Compound & Space group & System & Functional & Result & experiment \\
\hline
Mn2MoN4 & Fd-3m & - & r²SCAN & crystallographic density D$_{x}$ 5.89 g/cm³; formation energy with respect to competing phases 97 meV per atom; cohesive energy per atom 4.90 eV per atom; DOS at the Fermi level 0.36 per eV per atom & - \\
CuCr2S4 & Fd-3m & - & r²SCAN & crystallographic density D$_{x}$ 4.13 g/cm³; formation energy with respect to competing phases -61 meV per atom; cohesive energy per atom 4.13 eV per atom; DOS at the Fermi level 0.28 per eV per atom & - \\
rhombohedral Pt$_{3}$MnK$_{2}$Se$_{6}$ & No. 166 & - & r²SCAN+rVV10 & crystallographic density D$_{x}$ 6.73 g/cm³; formation energy with respect to competing phases 44 meV per atom; cohesive energy per atom 4.09 eV per atom & - \\
hexagonal Dy$_{2}$GeTe & No. 194 & non-spin-polarized & GGA-PBE & crystallographic density D$_{x}$ 7.84 g/cm³; DOS at the Fermi level 0.16 per eV per atom & - \\
KErBr4 & P2/c & - & r²SCAN & crystallographic density D$_{x}$ 3.93 g/cm³; formation energy with respect to competing phases 21 meV per atom & - \\
tetragonal Pb$_{2}$Pd & No. 140 & - & r²SCAN+rVV10 & crystallographic density D$_{x}$ 12.45 g/cm³; formation energy with respect to competing phases -13 meV per atom; cohesive energy per atom 3.78 eV per atom; DOS at the Fermi level 0.49 per eV per atom & - \\
rhombohedral HfOS & No. 166 & - & r²SCAN & crystallographic density D$_{x}$ 7.25 g/cm³; formation energy with respect to competing phases 56 meV per atom & - \\
orthorhombic WAgSbO$_{6}$ & No. 46 & - & r²SCAN & crystallographic density D$_{x}$ 6.21 g/cm³; formation energy with respect to competing phases 30 meV per atom; cohesive energy per atom 5.02 eV per atom & - \\
tetragonal Cu$_{2}$NpGe$_{2}$ & No. 139 & - & GGA-PBE & crystallographic density D$_{x}$ 9.83 g/cm³; formation energy with respect to competing phases -28 meV per atom; cohesive energy per atom 4.13 eV per atom; DOS at the Fermi level 1.10 per eV per atom & - \\
cubic MnLiSb & No. 216 & - & r²SCAN & crystallographic density D$_{x}$ 4.53 g/cm³; cohesive energy per atom 2.91 eV per atom & - \\
Cu2HgSiSe4 & I-42m & - & r²SCAN & crystallographic density D$_{x}$ 6.19 g/cm³; formation energy with respect to competing phases -4 meV per atom; cohesive energy per atom 3.23 eV per atom & Cu2HgSiSe4 (wurtz-stannite, Pmn21): density = 6.248 g/cm³ (300 K, X-ray) \\
Li9Mn2N2Cl7 & Immm & - & r²SCAN & crystallographic density D$_{x}$ 2.39 g/cm³; formation energy with respect to competing phases 58 meV per atom; cohesive energy per atom 3.54 eV per atom & - \\